First-principles data

| Formula | Symmetry | Functional | Result |
|---|---|---|---|
| Hf2InP | P63/mmc | SevenNet-0 (machine-learned potential) | volume of the unit cell (Z = 2) 165.2 Å³ |
| In2Ga2AsSb3 | Amm2 | LAK | volume of the unit cell 516.2 Å³; number of formula units Z 2 |
| Zr3Ni2CuSn3 | Imm2 | r2SCAN+rVV10 | volume of the unit cell (18 atoms) 344.2 Å³; volume per atom 19.12 Å³ |
| Mg4ZnSe2Te3 | R3m | r2SCAN meta-GGA | volume of the unit cell (hexagonal axes) 894.3 Å³; number of atoms in the cell 30 |
| NaICl2 | P63/mmc | r2SCAN meta-GGA | volume of the unit cell (Z = 2) 254.9 Å³ |
| perovskite SrOsO3 | Pnma | r2SCAN meta-GGA | volume of the unit cell 246.8 Å³; number of formula units Z 4; volume per atom 12.34 Å³ |
| rock-salt LiBr | - | DFT (PBE) | volume of the unit cell (Z = 4) 167.4 Å³; volume per atom 20.92 Å³ |
| Be2MnO4 | C2/m | r2SCAN+U | volume of the unit cell (14 atoms) 116.6 Å³ |